DFT results

* AlCs₂H₆Na (space group R-3m): DFT-HSE06 theoretical Eg 3.56 eV
* BrI₆K (space group C2/m): BEEF-vdW theoretical Eg 0.98 eV